DFT results

With GGA-PBE, we obtain for rhombohedral KZn4SbAs2 in R-3m a net magnetic moment of 0.00 μB per formula unit.
Calculations on monoclinic Mg2Ga2O5 in P21/m with r2SCAN meta-GGA yield a net magnetic moment of 0.00 μB/formula unit.
Calculations on orthorhombic sodium cyanide (NaCN) in Imm2 with HSE06 hybrid DFT yield a net magnetic moment of 0.00 μB per formula unit.
With r2SCAN meta-GGA, we obtain for orthorhombic Mn2CoPt2Ni3 in Amm2 (remark: another spin order may be lower) a total magnetic moment per formula unit of 12.31 μB.
Calculations on monoclinic BaBi2CoO2(PO4)2 in P21/c with r2SCAN+U yield a total spin moment of 3.00 μB/formula unit.
With r2SCAN+rVV10, we obtain for BaMgF4 in Cmc21 a magnetic moment per formula unit of 0.00 μB.
Calculations on rhombohedral RbScS2 in R-3m with r2SCAN+rVV10 yield a magnetic moment per formula unit of 0.00 μB.
With r2SCAN meta-GGA, we obtain for YCrO3 in Pnma (remark: not the ground state) a net magnetic moment per formula unit of 3.0 μB.
With GGA-PBEsol, we obtain for orthorhombic Rh2Co3PtAl2 in Pmmm (remark: another spin order may be lower) a magnetic moment per formula unit of 5.11 μB.
With r2SCAN meta-GGA, we obtain for rhombohedral LiMn3CrO8 in R3m a total spin moment of 0.00 μB/formula unit.
With r2SCAN meta-GGA, we obtain for hexagonal CaFe3Si2 in P6/mmm a net moment of 0.00 μB per formula unit.
With r2SCAN meta-GGA, we obtain for tetragonal NbMo2O6 in P42/mnm a net magnetic moment per formula unit of 0.00 μB.
Calculations on orthorhombic DyWB4 in Pbam with r2SCAN meta-GGA (remark: 4f moments left out) yield a net magnetic moment per formula unit of 0.00 μB.
Calculations on cubic Ac2FeAlO6 in Fm-3m with r2SCAN+U yield a magnetic moment of 0.00 μB/formula unit.
With DFT-LDA, we obtain for cubic iron telluride (FeTe) in Fm-3m (remark: not the ground state) a magnetic moment per formula unit of 2.42 μB.
With r2SCAN meta-GGA, we obtain for tetragonal MgCo2Ge2 in I4/mmm a total spin moment of 0.00 μB/formula unit.
Calculations on cubic spinel AgIn5S8 in F-43m with r2SCAN+rVV10 yield a total magnetic moment of 0.00 μB/formula unit.
Calculations on trigonal BiTiSbO6 in P312 with r2SCAN meta-GGA yield a net magnetic moment of 0.00 μB per formula unit.
Calculations on Rh2CoPtAl4 in P4/mmm with WC (remark: another spin order may be lower) yield a total spin moment of 0.6 μB/formula unit.
With r2SCAN+U, we obtain for MnSb3(PO4)4 in Pm a magnetic moment of 4.31 μB per formula unit.
With r2SCAN meta-GGA, we obtain for LiPdPtBe in F-43m a net moment per formula unit of 0.00 μB.
Calculations on cubic Ti5Cu8Ga3 in Pm-3m with r2SCAN meta-GGA yield a magnetic moment of 2.46 μB per formula unit.
With SCAN, we obtain for SrRuO3 in Imma a magnetic moment per formula unit of 0.00 μB.
With r2SCAN meta-GGA, we obtain for tetragonal Zn3P2S8 in P-4n2 a magnetic moment per formula unit of 0.00 μB.
With r2SCAN meta-GGA, we obtain for monoclinic YV3O6 in C2/m a magnetic moment of 0.00 μB per formula unit.
Calculations on monoclinic Li2Ca2IrO6 in C2/m with r2SCAN meta-GGA yield a net moment of 0.00 μB per formula unit.
With r2SCAN meta-GGA, we obtain for tetragonal Hf2Nb2Fe4Ge3Si4 in I4/mmm a total spin moment of 0.00 μB per formula unit.
With r2SCAN meta-GGA, we obtain for monoclinic Y2Pt9Ge3 in C2/c a net magnetic moment of 0.00 μB per formula unit.
Calculations on trigonal copper(II) phosphate (Cu3(PO4)2) in P-3m1 with r2SCAN meta-GGA yield a net moment of 3.00 μB/formula unit.
With r2SCAN meta-GGA, we obtain for orthorhombic Li4CdO3 in Imm2 a magnetic moment of 0.00 μB per formula unit.
Calculations on orthorhombic LaAu3Si2 in Cmcm with r2SCAN+rVV10 yield a net moment per formula unit of 0.00 μB.
With r2SCAN+U+rVV10, we obtain for K3Fe2Br2Cl7 in C2/m a total spin moment of 0.00 μB per formula unit.